DFT results

1. B5GaP6 (P3m1, #156), +3% biaxial strain parallel to (10-10): HSEsol calculated E_g 0.00 eV
2. LaO6RuSrZn (Pc, #7): HSE06 hybrid DFT calculated E_g 2.76 eV